Computed values

Task: estimate the r²SCAN+rVV10 result for Cs$_{2}$Gd$_{2}$TeS$_{3}$ (space group P3m1).
Answer: energy above the convex hull 25 meV per atom, cohesive energy per atom 4.73 eV atom⁻¹, ρ 5.30 g/cc and formation energy E$_{f}$ calculated with spin–orbit coupling (SOC) -1.990 eV atom⁻¹

Task: estimate the r²SCAN+rVV10 and r²SCAN result for HSO$_{3}$F (space group P2$_{1}$2$_{1}$2$_{1}$) (remark: signs depend on the cell's orientation).
Answer: piezoelectric stress constant (e$_{14}$) 0.01 C/m2, piezoelectric stress constant (e$_{25}$) -0.01 C/m2 and piezoelectric stress constant (e$_{36}$) 0.00 C/m2

Q: What does r²SCAN+U give for SrAmHfTiO$_{6}$ (space group F-43m)?
A: The magnetization is 0.63 T and the spin polarization at E$_{F}$ is 100 %.

Task: estimate the r²SCAN+rVV10 with HSE06 band edges result for a selenium vacancy in Sb$_{8}$Se$_{3}$S$_{9}$ (space group P-1) (most favourable growth environment for this defect, position 2i, (x, y, z) = (0.27, 0.3, 0.29)) (remark: further charges may be stable).
Answer: formation energy at the VBM for charge state +2 -0.88 eV, formation energy at the VBM for charge state +1 0.27 eV and formation energy at the VBM for charge state 0 1.08 eV

Q: What does DFT-r2SCAN give for Na$_{4}$SnO$_{4}$ (space group P-1)?
A: The centre of the most intense infrared absorption band is 600 cm-1, the intensity of the strongest IR band is 425 km/mol, the total IR intensity is 2909 km/mol and the maximum polar LO phonon wavenumber is 703 cm-1.

Task: estimate the DFT-HSE06 result for La$_{2}$ScRhO$_{6}$ (space group P2$_{1}$/c).
Answer: ε$_{inf}$ 4.96, refractive index (RI) 2.23, optical anisotropy Δn 0.018, reflectance R (hν < E$_{g}$) 0.145 and electronic polarizability 17.4 Å³ per formula unit

Task: estimate the DFT-r2SCAN result for Zr5Ge3O (space group P63/mcm).
Answer: principal EFG component V$_{zz}$ at the Ge site 9.25 ×10²¹ V/m², germanium electric field gradient (EFG) asymmetry parameter 0.68, magnitude of e²qQ/h at the Ge site 43.9 MHz, max. NQR freq. (Ge) 7.03 MHz, principal EFG component V$_{zz}$ at the O site -0.70 ×10²¹ V/m² and oxygen electric field gradient (EFG) asymmetry parameter 0.00

Q: What does DFT-r2SCAN give for Zr$_{3}$PdPt$_{2}$Ga$_{2}$Al (space group Amm2)?
A: The Im ε$_{inter}$ at ħω = 3 eV is 15 and the Im ε$_{inter}$ at ħω = 5 eV is 13.

Task: estimate the DFT-r2SCAN result for Cu$_{2}$ZnSnSe$_{2}$S$_{2}$ (space group Pmn2$_{1}$).
Answer: magnetic moment per atom 0.00 Bohr magnetons per atom

Q: What does DFT-PBEsol give for FeCo$_{2}$Ni$_{9}$ (space group P4/mmm) (at 8 GPa)?
A: The magnetic moment per atom is 0.94 Bohr magnetons per atom.

Task: estimate the DFT-r2SCAN result for NaTaSiO$_{5}$ (space group C2/c).
Answer: m$_{e}$* (DOS) 2.8 m₀, effective density of states in the conduction band at room temperature 1.2e+20 cm⁻³, energy distance from the lowest conduction band to the next 0.20 eV, m$_{h}$* 4.7 m₀, hole density-of-states effective mass 11 m₀ and VB effective density of states at room temperature 9.4e+20 cm⁻³

Task: estimate the DFT-HSE06 result for CsNaCuAs (space group P2$_{1}$/m).
Answer: computed energy band gap 1.26 eV

Q: What does r²SCAN+rVV10 give for Fr2KYBr6 (space group Fm-3m)?
A: The heat of formation is -2.10 eV atom⁻¹.

Q: What does r²SCAN+rVV10 give for Ga$_{2}$Se$_{2}$S (space group R3m)?
A: The volume is 22.1 Å^3/atom.

Task: estimate the DFT-r2SCAN result for Ru8PbB9 (space group Cc) (middle pair).
Answer: N(E) within ~0.4 eV of E$_{F}$ 0.259 states/eV per atom

Task: estimate the DFT-r2SCAN result for Ti$_{5}$AuGa$_{2}$ (space group I4/mcm).
Answer: Ti-3d N(E$_{F}$) per eV per Ti atom 0.81, Au-5d N(E$_{F}$) per eV per Au atom 0.084, Ga-4s N(E$_{F}$) per eV per Ga atom 0.010 and Ga-4p N(E$_{F}$) per eV per Ga atom 0.15